Computed values

| Formula | Space group | System | Method | Remark | Result |
|---|---|---|---|---|---|
| Sc2GeO5 | C2/c, #15 | conduction electrons | HSE06 + spin-orbit coupling | - | maximum PF/τ at 300 K 3.3 ×10¹⁰ W/(m K² s) |
| Ta4Ir5Sb5 (tantalum iridium antimonide) | I-4, #82 | positive charge carriers (holes) | HSE06 + spin-orbit coupling | - | maximum PF/τ at 300 K 14 ×10¹⁰ W/(m K² s); maximum PF/τ at 600 K 25 ×10¹⁰ W/(m K² s); maximum PF/τ at 900 K 33 ×10¹⁰ W/(m K² s) |
| CdZnSn2As4 (cadmium zinc tin arsenide) | I-4, #82 | conduction electrons | HSE06 + spin-orbit coupling | - | maximum S²σ/τ at 900 K for abs(S) ≥ 100 μV/K 3.9 ×10¹⁰ W/(m K² s) |
| Ca2V2O7 | C2/m | electrons | r2SCAN + spin-orbit coupling | - | maximum PF/τ at 300 K 14 ×10¹⁰ W/(m K² s); maximum PF/τ at 600 K 19 ×10¹⁰ W/(m K² s); maximum PF/τ at 900 K 17 ×10¹⁰ W/(m K² s) |
| cubic perovskite CsCdF3 | Pm-3m | electrons | HSE06 + spin-orbit coupling | - | maximum PF/τ at 300 K 2.7 ×10¹⁰ W/(m K² s); maximum PF/τ at 600 K 7.6 ×10¹⁰ W/(m K² s); maximum PF/τ at 900 K 14 ×10¹⁰ W/(m K² s) |
| Ca6HfO8 (calcium hafnium oxide) | Fm-3m, #225 | positive charge carriers (holes) | HSE06 + spin-orbit coupling | - | maximum PF/τ at 300 K 16 ×10¹⁰ W/(m K² s); maximum PF/τ at 600 K 26 ×10¹⁰ W/(m K² s); maximum PF/τ at 900 K 31 ×10¹⁰ W/(m K² s) |
| Ge7Si25 | P1, #1 | conduction electrons | HSE06 + spin-orbit coupling | - | maximum PF/τ at 300 K 14 ×10¹⁰ W/(m K² s); maximum PF/τ at 600 K 34 ×10¹⁰ W/(m K² s); maximum PF/τ at 900 K 56 ×10¹⁰ W/(m K² s) |
| NaBC6H3F5 | P21 | holes | HSE06 + spin-orbit coupling | - | maximum PF/τ at 300 K 13 ×10¹⁰ W/(m K² s); maximum PF/τ at 600 K 17 ×10¹⁰ W/(m K² s); maximum PF/τ at 900 K 16 ×10¹⁰ W/(m K² s) |
| PrBa2SbO6 | Fm-3m, #225 | conduction electrons | HSE | - | maximum S²σ/τ at 300 K for abs(S) ≥ 100 μV/K 2.5 ×10¹⁰ W/(m K² s); maximum S²σ/τ at 600 K for abs(S) ≥ 100 μV/K 27 ×10¹⁰ W/(m K² s) |
| Sr6TeSe3S2 | C2/m, #12 | positive charge carriers (holes) | r2SCAN + spin-orbit coupling | - | maximum PF/τ at 300 K 4.1 ×10¹⁰ W/(m K² s); maximum PF/τ at 600 K 11 ×10¹⁰ W/(m K² s); maximum PF/τ at 900 K 16 ×10¹⁰ W/(m K² s) |
| Cs2H6TeO6Cl2 | P21/c | holes | HSE06 + spin-orbit coupling | The holes are so heavy that they may hop rather than move in bands, which the calculation assumes | maximum PF/τ at 300 K 4.5 ×10¹⁰ W/(m K² s); maximum PF/τ at 600 K 3.7 ×10¹⁰ W/(m K² s); maximum PF/τ at 900 K 3.2 ×10¹⁰ W/(m K² s) |
| YAgO2 | P63/mmc | holes | r2SCAN + spin-orbit coupling | - | maximum PF/τ at 300 K 42 ×10¹⁰ W/(m K² s); maximum PF/τ at 600 K 62 ×10¹⁰ W/(m K² s); maximum PF/τ at 900 K 73 ×10¹⁰ W/(m K² s) |
| Ca2Sb2O2Se3 | C2/m, #12 | positive charge carriers (holes) | HSE06 + spin-orbit coupling | - | maximum S²σ/τ at 300 K for abs(S) ≥ 100 μV/K 3.7 ×10¹⁰ W/(m K² s); maximum S²σ/τ at 600 K for abs(S) ≥ 100 μV/K 13 ×10¹⁰ W/(m K² s); maximum S²σ/τ at 900 K for abs(S) ≥ 100 μV/K 37 ×10¹⁰ W/(m K² s) |
| TiNiGe (titanium nickel germanide) | Pnma, #62 | conduction electrons | r2SCAN + spin-orbit coupling | The undoped crystal's own electrons and holes change the coefficient by 10 μV/K or more up to 10²⁰ per cm³ at 300 K, up to 10²¹ at 600 K and up to 10²¹ at 900 K, and the second set's often at heavier doping and lower temperature too. Those values hang on the overlap, and on giving electrons and holes the same relaxation time. HSE06 gives these bands no gap | maximum PF/τ at 300 K 6.9 ×10¹⁰ W/(m K² s); maximum PF/τ at 600 K 18 ×10¹⁰ W/(m K² s); maximum PF/τ at 900 K 16 ×10¹⁰ W/(m K² s) |
| GeB3 | Imma | electrons | r2SCAN + spin-orbit coupling | - | maximum PF/τ at 300 K 11 ×10¹⁰ W/(m K² s); maximum PF/τ at 600 K 22 ×10¹⁰ W/(m K² s); maximum PF/τ at 900 K 32 ×10¹⁰ W/(m K² s) |
| YZnInSe3 (yttrium zinc indium selenide) | Cmcm, #63 | conduction electrons | r2SCAN + spin-orbit coupling | - | maximum PF/τ at 300 K 33 ×10¹⁰ W/(m K² s); maximum PF/τ at 600 K 68 ×10¹⁰ W/(m K² s); maximum PF/τ at 900 K 92 ×10¹⁰ W/(m K² s) |
| MgGaAlSe4 | I-4 | holes | r2SCAN + spin-orbit coupling | - | maximum PF/τ at 300 K 17 ×10¹⁰ W/(m K² s); maximum PF/τ at 600 K 35 ×10¹⁰ W/(m K² s); maximum PF/τ at 900 K 43 ×10¹⁰ W/(m K² s) |
| Ca4GeP4 | P42/nmc, #137 | positive charge carriers (holes) | r2SCAN + spin-orbit coupling | The undoped crystal's own electrons and holes change the coefficient by 10 μV/K or more up to 10¹⁹ per cm³ at 600 K and up to 10²⁰ at 900 K, and the second set's often at heavier doping and lower temperature too. Those values, of which some even have their sign reversed, hang on the gap, and on giving electrons and holes the same relaxation time. r2SCAN usually makes a gap too narrow. HSE06 gives these bands a gap of 0.79 eV | maximum PF/τ at 300 K 10 ×10¹⁰ W/(m K² s); maximum PF/τ at 600 K 26 ×10¹⁰ W/(m K² s); maximum PF/τ at 900 K 37 ×10¹⁰ W/(m K² s) |
| rhombohedral Bi | - | conduction electrons | HSE06 + spin-orbit coupling | - | maximum PF/τ at 300 K 15 ×10¹⁰ W/(m K² s); maximum PF/τ at 600 K 76 ×10¹⁰ W/(m K² s); maximum PF/τ at 900 K 170 ×10¹⁰ W/(m K² s) |
| SrS2O7 | P-1 | electrons | r2SCAN + spin-orbit coupling | - | maximum PF/τ at 300 K 3.3 ×10¹⁰ W/(m K² s); maximum PF/τ at 600 K 9.3 ×10¹⁰ W/(m K² s); maximum PF/τ at 900 K 16 ×10¹⁰ W/(m K² s) |
| AlGeTe | R-3m, #166 | positive charge carriers (holes) | r2SCAN + spin-orbit coupling | The undoped crystal's own electrons and holes change the coefficient by 10 μV/K or more up to 10¹⁸ per cm³ at 900 K, and the second set's often at heavier doping and lower temperature too. Those values hang on the gap, and on giving electrons and holes the same relaxation time. r2SCAN usually makes a gap too narrow. HSE06 gives these bands a gap of 1.19 eV | maximum PF/τ at 300 K 3.6 ×10¹⁰ W/(m K² s); maximum PF/τ at 600 K 9.7 ×10¹⁰ W/(m K² s); maximum PF/τ at 900 K 17 ×10¹⁰ W/(m K² s) |
| MgZnSnSe4 (magnesium zinc tin selenide) | I-4, #82 | positive charge carriers (holes) | HSE06 + spin-orbit coupling | - | maximum S²σ/τ at 300 K for abs(S) ≥ 100 μV/K 8.3 ×10¹⁰ W/(m K² s) |
| BeMgSi2As4 | I-4, #82 | conduction electrons | HSE06 + spin-orbit coupling | - | maximum S²σ/τ at 300 K for abs(S) ≥ 100 μV/K 8.1 ×10¹⁰ W/(m K² s); maximum S²σ/τ at 600 K for abs(S) ≥ 100 μV/K 36 ×10¹⁰ W/(m K² s) |
| brannerite-type MgV2O6 | C2/m | electrons | HSE06 + spin-orbit coupling | - | maximum PF/τ at 300 K 25 ×10¹⁰ W/(m K² s); maximum PF/τ at 600 K 43 ×10¹⁰ W/(m K² s); maximum PF/τ at 900 K 52 ×10¹⁰ W/(m K² s) |